compound; space group; method; result
orthorhombic ordered RhGa0.5Al0.5; Pmma, orthorhombic; r2SCAN; "orbital-resolved DOS at EF for Rh 4d (eV⁻¹ per Rh atom) 0.35; orbital-resolved DOS at EF for Ga 4s (eV⁻¹ per Ga atom) 0.012; orbital-resolved DOS at EF for Ga 4p (eV⁻¹ per Ga atom) 0.15; orbital-resolved DOS at EF for Al 3p (eV⁻¹ per Al atom) 0.13"
tetragonal MnPt6Cu; P4/mmm, tetragonal; r2SCAN; "orbital-resolved DOS at EF for Mn 3d (eV⁻¹ per Mn atom) 0.25; orbital-resolved DOS at EF for Pt 5d (eV⁻¹ per Pt atom) 0.83; orbital-resolved DOS at EF for Cu 3d (eV⁻¹ per Cu atom) 0.25"
Rh4GaSi3; R3; r2SCAN; "orbital-resolved DOS at EF for Rh 4d (eV⁻¹ per Rh atom) 0.76; orbital-resolved DOS at EF for Ga 4s (eV⁻¹ per Ga atom) 0.048; orbital-resolved DOS at EF for Ga 4p (eV⁻¹ per Ga atom) 0.26; orbital-resolved DOS at EF for Si 3p (eV⁻¹ per Si atom) 0.29"
tetragonal Sr2Pt4Ge3As; P-4m2, tetragonal; r2SCAN; "orbital-resolved DOS at EF for Sr 4d (eV⁻¹ per Sr atom) 0.36; orbital-resolved DOS at EF for Pt 5d (eV⁻¹ per Pt atom) 0.32; orbital-resolved DOS at EF for Ge 4s (eV⁻¹ per Ge atom) 0.059; orbital-resolved DOS at EF for Ge 4p (eV⁻¹ per Ge atom) 0.48; orbital-resolved DOS at EF for As 4s (eV⁻¹ per As atom) 0.033; orbital-resolved DOS at EF for As 4p (eV⁻¹ per As atom) 0.25"
Sr3Pd2As4; C2/m; r2SCAN; "orbital-resolved DOS at EF for Sr 4d (eV⁻¹ per Sr atom) 0.27; orbital-resolved DOS at EF for Pd 4d (eV⁻¹ per Pd atom) 0.41; orbital-resolved DOS at EF for As 4s (eV⁻¹ per As atom) 0.015; orbital-resolved DOS at EF for As 4p (eV⁻¹ per As atom) 0.50"
Zr5TiIn4; P4/mmm; r2SCAN; "orbital-resolved DOS at EF for Zr 4d (eV⁻¹ per Zr atom) 1.15; orbital-resolved DOS at EF for Ti 3d (eV⁻¹ per Ti atom) 1.07; orbital-resolved DOS at EF for In 5s (eV⁻¹ per In atom) 0.023; orbital-resolved DOS at EF for In 5p (eV⁻¹ per In atom) 0.27"
tetragonal Ba2Cu4BiSb3; P-4m2, tetragonal; r2SCAN; "orbital-resolved DOS at EF for Ba 5d (eV⁻¹ per Ba atom) 0.19; orbital-resolved DOS at EF for Cu 3d (eV⁻¹ per Cu atom) 0.15; orbital-resolved DOS at EF for Bi 6s (eV⁻¹ per Bi atom) 0.034; orbital-resolved DOS at EF for Bi 6p (eV⁻¹ per Bi atom) 0.50; orbital-resolved DOS at EF for Sb 5s (eV⁻¹ per Sb atom) 0.029; orbital-resolved DOS at EF for Sb 5p (eV⁻¹ per Sb atom) 0.46"
triclinic Fe2Rh5Ir2; P-1, triclinic; r2SCAN; "orbital-resolved DOS at EF for Fe 3d (eV⁻¹ per Fe atom) 0.66; orbital-resolved DOS at EF for Rh 4d (eV⁻¹ per Rh atom) 1.06; orbital-resolved DOS at EF for Ir 5d (eV⁻¹ per Ir atom) 1.06"
Ir5Zn; P4/mmm; r2SCAN; "orbital-resolved DOS at EF for Ir 5d (eV⁻¹ per Ir atom) 1.00; orbital-resolved DOS at EF for Zn 3d (eV⁻¹ per Zn atom) 0.030"
monoclinic Y4CAsSe2; P2/m, monoclinic; r2SCAN; "orbital-resolved DOS at EF for Y 4d (eV⁻¹ per Y atom) 0.40; orbital-resolved DOS at EF for C 2p (eV⁻¹ per C atom) 0.070; orbital-resolved DOS at EF for As 4s (eV⁻¹ per As atom) 0.002; orbital-resolved DOS at EF for As 4p (eV⁻¹ per As atom) 0.063; orbital-resolved DOS at EF for Se 4p (eV⁻¹ per Se atom) 0.055"
TaMo5; P4/mmm; r2SCAN; "orbital-resolved DOS at EF for Ta 5d (eV⁻¹ per Ta atom) 0.34; orbital-resolved DOS at EF for Mo 4d (eV⁻¹ per Mo atom) 0.45"
tetragonal CaPd4As3; P4/mmm, tetragonal; r2SCAN; "orbital-resolved DOS at EF for Ca 3d (eV⁻¹ per Ca atom) 0.27; orbital-resolved DOS at EF for Pd 4d (eV⁻¹ per Pd atom) 0.38; orbital-resolved DOS at EF for As 4s (eV⁻¹ per As atom) 0.057; orbital-resolved DOS at EF for As 4p (eV⁻¹ per As atom) 0.44"
hexagonal YPt3Zn2; P6/mmm, hexagonal; r2SCAN; "orbital-resolved DOS at EF for Y 4d (eV⁻¹ per Y atom) 0.76; orbital-resolved DOS at EF for Pt 5d (eV⁻¹ per Pt atom) 0.23; orbital-resolved DOS at EF for Zn 3d (eV⁻¹ per Zn atom) 0.018"
orthorhombic Ag2Au3In; Cmmm, orthorhombic; r2SCAN; "orbital-resolved DOS at EF for Ag 4d (eV⁻¹ per Ag atom) 0.050; orbital-resolved DOS at EF for Au 5d (eV⁻¹ per Au atom) 0.088; orbital-resolved DOS at EF for In 5s (eV⁻¹ per In atom) 0.16; orbital-resolved DOS at EF for In 5p (eV⁻¹ per In atom) 0.41"
half-Heusler NbCoSb; F-43m; r2SCAN; "orbital-resolved DOS at EF for Nb 4d (eV⁻¹ per Nb atom) 2.36; orbital-resolved DOS at EF for Co 3d (eV⁻¹ per Co atom) 0.80; orbital-resolved DOS at EF for Sb 5s (eV⁻¹ per Sb atom) 0.046; orbital-resolved DOS at EF for Sb 5p (eV⁻¹ per Sb atom) 0.12"
CaPd7Bi2; I4/mmm; r2SCAN; "orbital-resolved DOS at EF for Ca 3d (eV⁻¹ per Ca atom) 0.14; orbital-resolved DOS at EF for Pd 4d (eV⁻¹ per Pd atom) 0.12; orbital-resolved DOS at EF for Bi 6s (eV⁻¹ per Bi atom) 0.051; orbital-resolved DOS at EF for Bi 6p (eV⁻¹ per Bi atom) 0.31"
Ti4InC; Cmcm; r2SCAN; "orbital-resolved DOS at EF for Ti 3d (eV⁻¹ per Ti atom) 0.90; orbital-resolved DOS at EF for In 5s (eV⁻¹ per In atom) 0.007; orbital-resolved DOS at EF for In 5p (eV⁻¹ per In atom) 0.076; orbital-resolved DOS at EF for C 2p (eV⁻¹ per C atom) 0.060"
monoclinic Sr2Ga2Si; C2/m, monoclinic; r2SCAN; "orbital-resolved DOS at EF for Sr 4d (eV⁻¹ per Sr atom) 0.32; orbital-resolved DOS at EF for Ga 4s (eV⁻¹ per Ga atom) 0.017; orbital-resolved DOS at EF for Ga 4p (eV⁻¹ per Ga atom) 0.30; orbital-resolved DOS at EF for Si 3p (eV⁻¹ per Si atom) 0.14"
Ta3WS8; Imm2; r2SCAN+rVV10; "orbital-resolved DOS at EF for Ta 5d (eV⁻¹ per Ta atom) 0.40; orbital-resolved DOS at EF for W 5d (eV⁻¹ per W atom) 0.66; orbital-resolved DOS at EF for S 3p (eV⁻¹ per S atom) 0.068"
Sc2Hf2Rh3; R-3m; r2SCAN; "orbital-resolved DOS at EF for Sc 3d (eV⁻¹ per Sc atom) 0.35; orbital-resolved DOS at EF for Hf 5d (eV⁻¹ per Hf atom) 0.43; orbital-resolved DOS at EF for Rh 4d (eV⁻¹ per Rh atom) 0.11"
monoclinic PdPt2Ga2; C2/m, monoclinic; r2SCAN; "orbital-resolved DOS at EF for Pd 4d (eV⁻¹ per Pd atom) 0.13; orbital-resolved DOS at EF for Pt 5d (eV⁻¹ per Pt atom) 0.18; orbital-resolved DOS at EF for Ga 4s (eV⁻¹ per Ga atom) 0.067; orbital-resolved DOS at EF for Ga 4p (eV⁻¹ per Ga atom) 0.22"
BiSc4Te2Se; P2/m; r2SCAN; "orbital-resolved DOS at EF for Bi 6s (eV⁻¹ per Bi atom) 0.005; orbital-resolved DOS at EF for Bi 6p (eV⁻¹ per Bi atom) 0.071; orbital-resolved DOS at EF for Sc 3d (eV⁻¹ per Sc atom) 1.01; orbital-resolved DOS at EF for Te 5s (eV⁻¹ per Te atom) 0.004; orbital-resolved DOS at EF for Te 5p (eV⁻¹ per Te atom) 0.070; orbital-resolved DOS at EF for Se 4p (eV⁻¹ per Se atom) 0.028"
tetragonal Zr2VAl; P4/mmm, tetragonal; r2SCAN; "orbital-resolved DOS at EF for Zr 4d (eV⁻¹ per Zr atom) 0.67; orbital-resolved DOS at EF for V 3d (eV⁻¹ per V atom) 0.60; orbital-resolved DOS at EF for Al 3p (eV⁻¹ per Al atom) 0.22"
monoclinic Hf4N3; C2/m, monoclinic; r2SCAN; "orbital-resolved DOS at EF for Hf 5d (eV⁻¹ per Hf atom) 0.50; orbital-resolved DOS at EF for N 2p (eV⁻¹ per N atom) 0.13"